Calculated properties

r²SCAN gives amorphous Mg0.9La0.1O0.64N0.27 on 4H-SiC (remark: a learned potential made the glass) an insulator density of 3.330 g/cm³ and an insulator's optical permittivity of 3.867.
r²SCAN gives BeSc<sub>2</sub>SiO<sub>6</sub> (P2<sub>1</sub>/c) a bulk modulus of 232 GPa.
HSE06 gives PrCd3P3 (P63/mmc) (remark: 4f levels left out) a calculated least direct gap of 1.45 eV and a calculated band gap with spin-orbit coupling of 0.96 eV.
r2SCAN with HSE06 band edges predicts that aluminum at the germanium position (Al<sub>Ge</sub>) in Ca<sub>3</sub>Ge<sub>4</sub> (P6<sub>3</sub>/m) (site 6h at 0.37 0.06 0.25) has a transition level above valence band (0/-1) of 0.42 eV and a transition level below conduction band (0/-1) of 0.28 eV.
MS-B86bl predicts that CaSn<sub>2</sub>Sb (P4/mmm) (-3% biaxial strain in the (001) plane) has a density of states within about 0.2 eV of the Fermi level of 0.498 states/eV per atom and a mean in-plane stress, positive in tension of -2.504 GPa.
r2SCAN + spin-orbit coupling gives electron carriers in LiSbO<sub>3</sub> (Pnna) a Seebeck coefficient at 600 K (doping 1e+18 per cm³) of -478 μV/K, a Seebeck coefficient at 600 K (doping 1e+19 per cm³) of -283 μV/K and a Seebeck coefficient at 600 K (doping 1e+20 per cm³) of -114 μV/K.
r2SCAN+rVV10 gives NbP<sub>2</sub>Se<sub>6</sub> (P1) a bulk modulus of 20 GPa.
r²SCAN predicts that Yb2IrIn8 (P4/mmm) has a bulk modulus of 65 GPa.
r2SCAN+rVV10 shifted to the HSE06 gap predicts that CuScTe<sub>2</sub> (C2/m) has a refractive index at 589 nm (at 49° from c) of 3.52, a refractive index at 589 nm (at 22° from a) of 4.30 and a refractive index at 589 nm (along b) of 4.40.
r2SCAN, harmonic gives Ga<sub>2</sub>MoO<sub>6</sub> (P4<sub>2</sub>/mnm) a lowest optical phonon at Γ (negative if imaginary) by r2SCAN of 25 cm⁻¹, a highest phonon at Γ without the LO shift by r2SCAN of 842 cm⁻¹, a lowest phonon among the waves that double the cell (negative if imaginary) by r2SCAN of 6 cm⁻¹, a most imaginary phonon (negative, or 0 if there is none) by r2SCAN of 0 cm⁻¹, a top of the phonon spectrum by r2SCAN of 845 cm⁻¹ and a mean phonon frequency by r2SCAN of 381 cm⁻¹.
r2SCAN+rVV10 predicts that VNi<sub>3</sub>(101) grown on BiS<sub>2</sub>(10-1) has a shortest distance across of 2.12 Å.
r²SCAN gives NaReO<sub>2</sub>F<sub>2</sub> (Cmcm) a quadrupole coupling size (Re) of 730 MHz, a highest NQR line (Re) of 216 MHz, a field gradient Vzz (F) of 9.15 ×10²¹ V/m² and a field gradient's asymmetry (F) of 0.06.
HSE06 gives In<sub>2</sub>NpF<sub>4</sub> (P-1) a calculated band gap of 0.00 eV.
RPA@r2SCAN predicts that NbCrN (P4/nmm) has a formation energy of -0.83 eV/atom.
r²SCAN gives orthorhombic Ba<sub>2</sub>In<sub>2</sub>O<sub>5</sub> (remark: no self-trapped carrier was found) an electron self-trapping energy of 0.00 eV.
r²SCAN gives CaCu<sub>2</sub>O<sub>4</sub> (Pbcm) an elastic constant (C11) of 110 GPa, an elastic constant (C12) of 34.6 GPa, an elastic constant (C13) of 44.3 GPa, an elastic constant (C22) of 133 GPa, an elastic constant (C23) of 57.2 GPa and an elastic constant (C33) of 280 GPa.
r²SCAN predicts that AgPuMo2O8 (I-4) has an energy above hull of 13 meV/atom, a cohesive energy of 5.60 eV/atom, a density of 6.94 g/cm³ and a formation energy with spin-orbit coupling of -2.243 eV/atom.
r2SCAN+rVV10 gives InPO<sub>3</sub> (P-42<sub>1</sub>c) a volume of 15.6 Å³/atom.
r2SCAN with HSE06 band edges predicts that fluorine at the oxygen position (F<sub>O</sub>) in Mg<sub>3</sub>Nb<sub>2</sub>O<sub>8</sub> (Cmce) (site 16g at 0.24 0.12 0.49) (remark: further charges may be stable) has a zero phonon line (hole capture at charge 0) of 4.27 eV, a relaxation energy (hole capture at charge 0) of 1.36 eV, a mean phonon energy (hole capture at charge 0) of 64 meV, a lower bound on the Huang Rhys factor (hole capture at charge 0) of 21.4, a classical barrier to nonradiative capture (hole capture at charge 0) of 1.55 eV and an emission peak if radiative (hole capture at charge 0) of 2.91 eV.
r²SCAN predicts that EuBiO<sub>2</sub>F (P2<sub>1</sub>/m) has a volume of 18.5 Å³/atom.
r2SCAN+D3(BJ) predicts that NbSiSe (P4/nmm) (+1.6% biaxial strain in the (001) plane, other dimensions held) has a density of states within about 0.2 eV of the Fermi level of 0.387 states/eV per atom, an energy relative to the unstrained cell of 7.958 meV/atom and a mean in-plane stress, positive in tension of 4.542 GPa.
r²SCAN predicts that CaY<sub>2</sub>Ni<sub>4</sub>Al<sub>2</sub> (C2/m) has a states at the Fermi level of 0.60 per eV per atom.
r²SCAN gives CsHf2Zr4As4Te4 (P2/m) a density of 6.53 g/cm³, an energy above competing phases of 34 meV/atom, a cohesive energy of 4.99 eV/atom and a states at Fermi level of 0.31 per eV per atom.
r2SCAN+rVV10 gives ScAl<sub>3</sub>(110) grown on Cu<sub>2</sub>GeSe<sub>3</sub>(010) (remark: this method failed a lab check: work of separation) a work of separation of 1.89 J/m².
r²SCAN gives BaRuBe<sub>12</sub> (Fm-3c) a volume of 11.7 Å³/atom.
r2SCAN+rVV10 predicts that Ni<sub>3</sub>Sn<sub>4</sub>(20-1) grown on LaOS(111) has a shortest distance across of 2.07 Å and an interface dipole of 1.57 eV.
r2SCAN+U gives Mg<sub>30</sub>ZnCrO<sub>32</sub> (P4/mmm) a quadrupole coupling size (Cr) of 35.1 MHz and a highest NQR line (Cr) of 17.6 MHz.
SevenNet-l3i5 (machine-learned potential) gives AgIn<sub>5</sub> (I4/mcm) (at 3 GPa) a volume of 24.4 Å³/atom.
r2SCAN+rVV10 predicts that Sr<sub>3</sub>P<sub>4</sub>(100) grown on Ba<sub>2</sub>ZrO<sub>4</sub>(001) has a shortest distance across of 1.67 Å.
r2SCAN+rVV10 predicts that C<sub>10</sub>H<sub>8</sub>Cl<sub>2</sub>F<sub>4</sub>Hg<sub>2</sub>O<sub>2</sub> (P-1) has a mean Bader basin volume (Hg) of 24.9 Å³, a mean Bader basin volume (H) of 6.3 Å³, a mean Bader basin volume (C) of 8.8 Å³, a mean Bader basin volume (O) of 14.2 Å³, a mean Bader basin volume (Cl) of 30.7 Å³ and a mean Bader basin volume (F) of 15.3 Å³.
r2SCAN+rVV10 gives AlSBr (Pca2<sub>1</sub>) a calculated band gap of 4.30 eV.
r2SCAN+rVV10 with HSE06 band edges predicts that aluminum at the zinc position (Al<sub>Zn</sub>) in ZnAs<sub>2</sub>O<sub>4</sub> (P2<sub>1</sub>/c) has an emission width at 300 K (hole capture at charge 0) of 0.72 eV.